formula & symmetry & theory & result & measured \\
\hline
Ir$_2$Co & No. 8 & DFT-r2SCAN & energy above hull 17 meV/atom; cohesive energy 6.31 eV/atom; states at Fermi level 0.83 per eV per atom; unenhanced Sommerfeld coefficient 5.88 mJ/(mol K²); density 18.37 g/cm³; formation energy with spin-orbit coupling 0.012 eV/atom & - \\
Mg$_2$SiO$_4$ & No. 164 & DFT-r2SCAN & vibrational entropy (50 K) 2.1 J/(mol K); vibrational entropy (100 K) 13.3 J/(mol K); vibrational entropy (200 K) 53.2 J/(mol K); vibrational entropy (298 K) 93.1 J/(mol K); vibrational entropy (600 K) 189.7 J/(mol K); vibrational entropy (1000 K) 272.3 J/(mol K) & Mg2SiO4 (forsterite, Pnma): standard entropy = 95.2 J/(mol K) (298 K, calorimetry) \\